DFT results

Cd2Si2AsP3 (C2) by r2SCAN+rVV10 => formation energy per atom -0.25 eV atom⁻¹
Ti2Ru3PtAl2 (P4/mmm, tetragonal) by OFR2 => formation energy per atom -0.86 eV atom⁻¹